According to DFT-r2SCAN, orthorhombic HfCrB4 [Cmmm] has a density of 8.54 g/cm3, an E_hull (compound itself excluded from the hull) of 21 meV per atom, a cohesion energy of 6.46 eV/atom and a DOS at EF of 0.24 per eV per atom. At the DFT-HSE06 level, orthorhombic Pt2InZn [Pmmm] (remark: without LO-TO splitting) shows an ω_max(Γ) of 200 cm-1. At the r²SCAN+U level, calcite-type chromium(III) borate(10-14) surface shows a surface energy γ of 1.21 J m-2. According to DFT-r2SCAN, orthorhombic CaSc2O4 (calcium scandate) [Pnma] has a Ca rms displacement from equilibrium along a, ⟨u_a²⟩^(1/2), at 298 K of 0.079 Å, a root-mean-square displacement of calcium atoms along b at 298 K of 0.071 Å, an rms displacement of Ca along c at 298 K of 0.077 Å, a Sc rms displacement from equilibrium along a, ⟨u_a²⟩^(1/2), at 298 K of 0.065 Å, a root-mean-square displacement of scandium atoms along b at 298 K of 0.059 Å and an rms displacement of Sc along c at 298 K of 0.062 Å.